Task: estimate the r²SCAN result for Cs₂NaRuC₆N₆ (space group Fm3̄m).
Answer: magnetization M 0.1 μB per atom

Q: What does rev-vdW-DF2 give for SrB2O3F2 (space group P31m)?
A: The magnetization M is 0.0 μB per atom.

Q: What does r²SCAN give for PtZn2Ga (space group P63/mmc)?
A: The magnetization M is 0.0 μB per atom.

Q: What does r²SCAN give for HfTiNbZn (space group P4mm)?
A: The magnetization M is 0.0 μB per atom.

Q: What does r2SCAN+U give for Li₂MoO₄ (space group R3̄)?
A: The magnetization M is 0.0 μB per atom.

Q: What does r²SCAN give for Hf3BN2 (space group Immm)?
A: The magnetization M is 0.0 μB per atom.

Q: What does r2SCAN+U give for LiMg₇V₁₅PO₃₂ (space group P1)?
A: The magnetization M is 0.1 μB per atom.

Task: estimate the r2SCAN+rVV10 result for Tb₃InS (space group Pnma) (remark: 4f moments left out).
Answer: magnetization M 0.0 μB per atom

Q: What does r²SCAN give for CuP₂O₆ (space group C2/c)?
A: The magnetization M is 0.0 μB per atom.

Task: estimate the r²SCAN result for Cu2IrO5 (space group P1).
Answer: magnetization M 0.1 μB per atom